First-principles data

Al2In3Ga3N8 (P3m1, trigonal); DFT-PBEsol; cell volume: 202.1 Å³; number of formula units Z: 1